Reported measurements

composition	volume of the conventional unit cell (lab-measured) [Å³]
SiB4 (boron-carbide type, R-3m, hexagonal axes, 45 atoms per cell, 300 K, X-ray diffraction)	443.1
CaSi2 (tetragonal, I41/amd, 12 atoms per cell)	248
LiMn2O4 (spinel, Fd-3m, Z = 8, powder, main phase of nominal Li1.02Mn2O4 sample, XRD Rietveld refinement)	560.5
K2La2Ti3O10 (Ruddlesden-Popper type, I4/mmm, Z = 2)	448.3